DFT results

CuGaCl4 [P-42c, #112] by HSE06 → theoretical Eg 3.79 eV
PuMgRuRh [F-43m], 99Ru Mössbauer spectrum by r²SCAN → δ(Ru) relative to metallic Ru -0.41 mm/s, Ru Mössbauer quadrupole coupling constant e²qQ 0.00 mm/s
ZnGa2TeS3 [P1] by r²SCAN (remark: signs depend on the cell's orientation) → piezoelectric stress coefficient e21 0.05 C m⁻², piezoelectric stress coefficient e22 0.05 C m⁻², piezoelectric stress coefficient e23 0.02 C m⁻², piezoelectric stress coefficient e24 -0.02 C m⁻², piezoelectric stress coefficient e25 -0.05 C m⁻², piezoelectric stress coefficient e26 0.03 C m⁻²
LaBiS [P4/nmm, #129] by PBEsol+SOC → room-temperature resistivity 14.0 μΩ·cm
stannite CZGS by r²SCAN → bulk modulus K 83 GPa
BaCa2O3 [Immm, #71] by WC → hole effective mass (harmonic mean over directions) 0.865 m0
Cs5As2At [I4/mcm, #140] by r2SCAN+rVV10 → ΔEf -0.80 eV/atom
Mg2CuAlTe4 [I-42m, #121] by vdW-DF → ΔEf -0.67 eV/atom
CaIn4Ga2 [P4/nbm, #125] by r²SCAN → ħω_p (intraband, unscreened) 4.60 eV, lowest unscreened intraband plasma energy over electric-field directions 3.34 eV, lowest bulk plasmon energy 11.78 eV, −Re(ε)/Im(ε) at a wavelength of 633 nm 0.10, solar absorptance αs (opaque) 33 %, luminous transmittance of a 10 nm thick film 11 %
PdIn6Bi2 [P-62m] by r2SCAN+rVV10 → centroid of the occupied Bi 6s PDOS (EF = 0) -10.76 eV, per-atom electron population of the occupied Bi(6p) states 3.1, centroid of the occupied Bi 6p PDOS (EF = 0) -3.00 eV
Cu2ZnSiTe3S [Cm, #8], F_S defect, in the growth that favours it most by r2SCAN with HSE06 band edges → E_form at the VBM (q = +1) 1.28 eV, E_form at the VBM (q = -1) 2.95 eV
HfCuSiAs [P4/nmm, #129] by r²SCAN → high-energy cut-off of the phonon spectrum 43 meV
FeNi5 [P4/mmm, #123], +1% biaxial strain in the (001) plane by r²SCAN → DOS within ~0.2 eV of EF 0.964 states/eV per atom, electron spin polarization in an energy window around EF -69.61 %, maximum atom-resolved spin moment 2.891 μB
AgSc4Zr [P4/mmm, #123] by optB88-vdW → mean atomic volume 22.4 Å^3/atom
LuYO2(O2) [Cm], N on O's site, site 2a at 0.59 0 0.78 by r2SCAN with HSE06 band edges (remark: further charges may be stable) → free-to-bound emission linewidth at room temperature (electron capture in charge state 0) 0.73 eV
CaBi2PdO6 [R3, #146], holes by HSE06+SOC → max. power factor/τ (T = 300 K) 6.5 ×10¹⁰ W/(m K² s), max. power factor/τ (T = 600 K) 14 ×10¹⁰ W/(m K² s), max. power factor/τ (T = 900 K) 18 ×10¹⁰ W/(m K² s)
La2Cu2O5 [P-1, #2] by r²SCAN → Cu–O nearest-neighbor distance 1.87 Å, La–O nearest-neighbor distance 2.38 Å
Ca2Ni4GeP3 [P-4m2, #115] by r²SCAN → C11 196 GPa, C12 67.5 GPa, C13 98.6 GPa, C33 199 GPa, C44 71.1 GPa, C66 47.3 GPa
Ba4Y2Cu5PdO14 [Fmmm, #69] by r2SCAN+U → theoretical Eg 0.00 eV
Ti5W3 [P4/mmm, #123] by PET-OMAD-S (machine-learned potential) → minimum optical phonon frequency ω_min at the Γ point (imaginary modes negative) 42.26 cm^-1
C10H10ClN3O2S [Cc, #9] by r2SCAN+rVV10 → Cl quadrupolar coupling magnitude 76.1 MHz, highest pure quadrupole resonance frequency of chlorine 38.2 MHz
Ca2MnSbO6 [P2_1/m, #11] by r2SCAN+U → Sb quadrupolar coupling magnitude 158 MHz, highest pure quadrupole resonance frequency of antimony 43.0 MHz
Ba2CrO3F [P4/nmm, #129] by r2SCAN+U → Pugh's ratio B/G 2.09, longitudinal sound velocity 5.09 km s⁻¹, transverse sound velocity 2.75 km s⁻¹, Debye sound velocity vD 3.07 km s⁻¹, Debye temp. 366 K, minimum lattice contribution to the thermal conductivity 0.95 W/m·K
RbMgBiCl6 [P312, #149] by HSE06+BSE → binding energy E_bind of the lowest momentum-direct exciton 1.363 eV, lowest bright exciton energy 3.756 eV, energy at which optical absorption first reaches 10 per micrometre 3.742 eV, reflectance (589 nm) 10.54 %, real part of the complex refractive index at 589 nm 1.962
L12 ScRh3 by r²SCAN → net spin moment 0.00 Bohr magnetons per atom
Sr2HgAsP [Cmc2_1, #36] by HSE06 → theoretical Eg 0.84 eV
Ba2Hf3S8 [C2/m, #12], at 600 K by r2SCAN+rVV10 → frequency below which phonons contribute 50% of κL 30 cm^-1, frequency below which phonons contribute 90% of κL 95 cm^-1
CsDyZnSe3 [Cmcm], at 600 K by r2SCAN+rVV10 → median speed of heat-carrying phonons along the lowest-κ direction 1.1 km s⁻¹, median τ of heat-carrying phonons along the direction of lowest κ 7.7 ps
HfSn2SiO8 [Pmmn] by SevenNet-0 (machine-learned potential) → bulk modulus K 203 GPa
Pb15TiO17 [Pmm2, #25] by r2SCAN and r2SCAN+rVV10 → high-frequency dielectric constant 6.09, ionic contribution to the dielectric constant 12.1, refractive index 2.47, double refraction 0.132, electronic zero-frequency reflectivity R(0) 0.179, clamped-ion polarisability 92.5 Å³ per formula unit
Cs4CaMg3F12 [R-3m, #166], electrons as charge carriers by HSE06+SOC → max. power factor/τ (T = 300 K) 2.8 ×10¹⁰ W/(m K² s), max. power factor/τ (T = 600 K) 7.7 ×10¹⁰ W/(m K² s), max. power factor/τ (T = 900 K) 14 ×10¹⁰ W/(m K² s)
Cu3(TeO3)2F2 [C2/m, #12] by r2SCAN+U+rVV10 → per-atom electron population of the occupied Cu(3d) states 9.2, centre of gravity of the occupied Cu 3d states with respect to the top of the valence band -3.26 eV, per-atom electron population of the occupied Te(5s) states 1.4, centre of gravity of the occupied Te 5s states with respect to the top of the valence band -8.46 eV, per-atom electron population of the occupied Te(5p) states 1.9, centre of gravity of the occupied Te 5p states with respect to the top of the valence band -4.39 eV